First-principles data

| Crystal | Symmetry | Case | Theory | Remark | Result |
|---|---|---|---|---|---|
| MnFeCo3Ni3 | P4mm | +2.4% biaxial strain in the (001) plane | DFT (LDA) | - | density of states within about 0.2 eV of the Fermi energy 1.368 states/eV per atom; DOS spin polarization near E$_F$ 9.34 %; largest on-site spin moment 2.568 μB |
| HfPt2Au | - | (110) film, about 12 Å thick | DFT (LDA) | - | density of states within about 0.2 eV of the Fermi energy 0.347 states/eV per atom |
| Al$_3$CuCo$_2$ | #123 | -0.75% biaxial strain parallel to (100) | r²SCAN+rVV10 | - | density of states within about 0.2 eV of the Fermi energy 0.371 states/eV per atom; strain energy 1.267 meV/atom; average in-plane stress (tensile positive) -2.337 GPa |
| Al$_2$Ir$_3$Mn | #164 | - | vdW-DF-C09 | - | density of states within about 0.2 eV of the Fermi energy 0.362 states/eV per atom; DOS spin polarization near E$_F$ 86.59 %; largest on-site spin moment 3.444 μB |
| Cu$_4$TaMg | #216 | - | DFT-PBEsol | - | density of states within about 0.2 eV of the Fermi energy 0.690 states/eV per atom; Hill shear modulus 70.82 GPa; Hill Young's modulus E$_H$ 184.1 GPa; C$_{11}$ 226.0 GPa; C$_{12}$ 116.7 GPa; C$_{44}$ 84.25 GPa |
| SnCdPb$_2$Te$_4$ | #99 | - | DFT-HSE06 | - | density of states within about 0.2 eV of the Fermi energy 0.043 states/eV per atom |
| NiMoTi$_2$ | #225 | - | DFT-r2SCAN | - | density of states within about 0.2 eV of the Fermi energy 0.489 states/eV per atom; ⟨v$_F$⟩ 3.490 10⁵ m/s; Hill shear modulus 82.43 GPa; Hill Young's modulus E$_H$ 214.2 GPa; C$_{11}$ 312.9 GPa; C$_{12}$ 110.3 GPa |
| PdAuCuSn2 | P3m1 | - | r²SCAN+SOC | - | density of states within about 0.2 eV of the Fermi energy 0.310 states/eV per atom |
| Mn$_2$P | #140 | - | MS-PBEl | - | density of states within about 0.2 eV of the Fermi energy 1.001 states/eV per atom |
| Zr6C5O | C2/m | (010) surface, 4.9 Å film | DFT-r2SCAN | - | density of states within about 0.2 eV of the Fermi energy 0.494 states/eV per atom |
| Co$_2$CaSi$_2$ | #139 | - | DFT-HSE06 | - | density of states within about 0.2 eV of the Fermi energy 0.220 states/eV per atom; Hill shear modulus 95.58 GPa; Hill Young's modulus E$_H$ 226.5 GPa; C$_{11}$ 278.3 GPa; C$_{12}$ 61.08 GPa; C$_{13}$ 64.24 GPa |
| GaZnLa | #44 | - | BLYP | - | density of states within about 0.2 eV of the Fermi energy 0.556 states/eV per atom |
| MgNSe$_3$ | #148 | - | DFT (LDA) | - | density of states within about 0.2 eV of the Fermi energy 0.166 states/eV per atom |
| AgMgSe$_2$O$_6$ | #12 | [100] axis strained by +2.4%, remaining dimensions unchanged | optB86b-vdW | - | density of states within about 0.2 eV of the Fermi energy 0.245 states/eV per atom |
| Ga$_2$Al$_4$IrCe | #123 | - | HSE12s | doubtful: a missing or small moment may come from starting with too little spin, or none | density of states within about 0.2 eV of the Fermi energy 0.412 states/eV per atom |
| Ta5Sn | Cmmm | - | r²SCAN+D3(BJ) | - | density of states within about 0.2 eV of the Fermi energy 0.619 states/eV per atom |